Calculated properties

Calculations on SrAl<sub>2</sub>S<sub>4</sub> (strontium aluminum sulfide) in I422, tetragonal with LDA yield a lowest optical phonon at the zone centre (negative if imaginary) of 59.13 cm⁻¹.
Calculations on SrAl2(PO4)2F2 in P212121 with r2SCAN yield a highest phonon frequency of 1186 cm-1, a highest longitudinal phonon frequency at gamma of 1186 cm-1, a mean phonon frequency of 495 cm-1, a Debye temperature of the mean phonon frequency of 950 K, a widest phonon gap of 243 cm-1 and a zero point energy of 92.1 meV/atom.
Calculations on HfRh<sub>2</sub>Cu intermetallic in Fm-3m, cubic with r2SCAN yield a states at Fermi level with spin-orbit coupling of 0.72 per eV per atom and a cohesive energy with spin-orbit coupling of 5.74 eV/atom.
With r²SCAN+rVV10, we obtain for chalcostibite CuSbS<sub>2</sub> in Pnma, orthorhombic (T/K = 300) a median speed (heat carriers along the worst direction) of 1.4 km/s and a median lifetime (heat carriers along the worst direction) of 37 ps.
With r²SCAN+U, we obtain for CrVO<sub>3</sub> (chromium vanadium oxide) in P1, triclinic an electron density of states mass of 2.6 m_e, an effective density of conduction states at 300 K of 1e+20 per cm³, a distance to the next conduction band of its spin of 0.11 eV, a distance to the conduction bottom of the other spin of 0.29 eV, a hole mass of 8.2 m_e and a hole density of states mass of 6.1 m_e.
Calculations on a MoNi<sub>4</sub> contact on GaN(0001) with r²SCAN with HSE06 band edges (remark: this method failed its lab check) yield an electron barrier of 1.26 eV and a hole barrier of 1.89 eV.
With r2SCAN, we obtain for the BiTiSbO<sub>6</sub>(0001) surface in P-31c, trigonal (top layer a half-occupied layer of Bi, then 3 O) a tensile surface stress averaged over directions of -0.8 N/m.
Calculations on the Ge(100)/BiSe<sub>2</sub>(100) interface with r²SCAN+rVV10 yield a work of separation of 1.33 J/m², a shortest distance across of 2.43 Å and an interface dipole of -1.18 eV.